First-principles data

[HSE06] Ti3Pt (space group Pm-3n), +4.5% shear strain between [001] and [110] (remark: without LO-TO splitting): top optical phonon = 312 cm⁻¹
[MACE-MPA-0 (machine-learned potential)] monoclinic Sr2Pd2TeSeO12 (space group C2, #5) (remark: without LO-TO splitting): top optical phonon = 627 cm⁻¹
[r2SCAN] ZnGa2SiAs4 (space group I-42m) (remark: without LO-TO splitting): top optical phonon = 385 cm⁻¹
[r2SCAN] triclinic Bi7Ta3O18 (space group P1, #1) (remark: without LO-TO splitting): top optical phonon = 910 cm⁻¹